First-principles data

Zn2TeS (Cm), S on Zn's site, site 2a at 0.23 0 0.75, in the growth that favours it most / r²SCAN with HSE06 band edges / formation energy with Fermi level at valence band top (charge +2): 2.90 eV / formation energy with Fermi level at valence band top (charge +1): 2.56 eV / formation energy with Fermi level at valence band top (charge 0): 2.78 eV / formation energy with Fermi level at valence band top (charge -1): 3.90 eV / formation energy with Fermi level at valence band top (charge -2): 5.04 eV